Q: What does LDA give for tetragonal TiMoAu (space group P4/nmm, #129)?
A: The unit cell volume is 93.30 Å³, the number of atoms in the cell is 6 and the volume per atom is 15.55 Å³.

Q: What does r2SCAN give for orthorhombic Cu2MoO4 (space group Fddd, #70)?
A: The unit cell volume (56 atoms) is 821.5 Å³.

Q: What does PET-OMAD-S (machine-learned potential) give for trigonal In2AlSb3 (space group P3m1, #156)?
A: The unit cell volume (Z = 1) is 195.9 Å³.

Q: What does GFN1-xTB (tight binding) give for tetragonal Pb3CdTe4 (space group P4/mmm, #123)?
A: The unit cell volume (8 atoms) is 238.9 Å³.